Crystal; Space group; Theory; Result
PdMg₆Sb₂; P-62m, No. 189; r2SCAN; DOS(EF) (with SOC) 0.43 per eV per atom
GaRhNiCa₂; Imm2, No. 44; r2SCAN; "3d-projected local density of states at the Fermi level per eV per calcium atom 0.25; 3d-projected local density of states at the Fermi level per eV per nickel atom 0.46; 4d-projected local density of states at the Fermi level per eV per rhodium atom 0.43; 4s-projected local density of states at the Fermi level per eV per gallium atom 0.048; 4p-projected local density of states at the Fermi level per eV per gallium atom 0.58"